DFT results

According to PBEsol, BiCuBaS<sub>3</sub> (P2<sub>1</sub>/m) (+1.5% uniaxial deformation along [010], cell otherwise fixed) has a theoretical smallest direct gap of 0.858 eV. At the PBEsol+U level, Cu<sub>3</sub>N (copper nitride) (Pm-3m) ((001) in-plane biaxial strain of +0.75%) shows an energy relative to the unstrained cell of 1.287 meV/atom and a mean in-plane stress, positive in tension of 2.173 GPa. At the r2SCAN level, Ca2AgP (P21/m) shows an electron density of states mass of 0.73 m_e, an effective density of conduction states at 300 K of 1.6e+19 per cm³, a distance to the next conduction band of 0.29 eV, a hole mass of 0.53 m_e, a hole density of states mass of 1.2 m_e and an effective density of valence states at 300 K of 3.1e+19 per cm³. At the r2SCAN level, CuTa2O6 (P-1) (at 300 K) shows a median speed (heat carriers along the worst direction) of 1.5 km/s and a median lifetime (heat carriers along the worst direction) of 10 ps. In the lab, V2O3 (corundum, R-3c) shows a density of 4.87 g/cm³ (given as specific gravity). In the lab, V2O3 (karelianite, R-3c) shows a bulk modulus of 171 GPa (isothermal, pressure derivative assumed 4, high-pressure XRD). In the lab, V2O3 (α-Al2O3 type (trigonal), R-3c) shows a shear modulus of 81.2 GPa (single crystal, 298 K, Hill average, ultrasonic pulse) and a Poisson's ratio of 0.294 (single crystal, 298 K, Hill average, ultrasonic pulse). According to r2SCAN+U, V<sub>2</sub>O<sub>3</sub> (vanadium sesquioxide) (P1) has a shear modulus of 96.9 GPa, a Young's modulus of 253 GPa, a Poisson ratio of 0.31, a density of 5.15 g/cm³, a hydrostatic bulk modulus of 216 GPa and a universal anisotropy index of 0.33. According to r2SCAN, V4MnRu (Cmmm) has a bulk modulus of 156 GPa. According to r2SCAN, IrNi<sub>8</sub>S<sub>8</sub> (Fm-3m) has a states at the Fermi level of 0.67 per eV per atom. At the r2SCAN level, Sr4Pd3Hg (Pmm2) shows a volume of 28.8 Å³ per atom. At the HSEsol level, ordered PbGe<sub>0.5</sub>Sn<sub>0.5</sub> (Pmm2) (4.5 GPa) shows a theoretical band gap of 0.00 eV. According to r2SCAN, OsLa<sub>16</sub>Si<sub>11</sub> (P-4) (without spin polarization) has a formation energy of -0.69 eV per atom. According to r2SCAN, Mg2ZrZn (Pmmm) has a unscreened plasma energy of free electrons of 3.84 eV, a least unscreened plasma energy over polarisations of 2.88 eV, a lowest plasmon of 13.37 eV, a plasmonic quality −ε1/ε2 at 633 nm of 0.01, a sunlight absorbed by an opaque piece of 45 % and a daylight through a 10 nm film of 34 %. At the r2SCAN level, Sc<sub>2</sub>Ba<sub>3</sub>N<sub>4</sub> (C2/c) shows a volume of 20.3 Å³ per atom.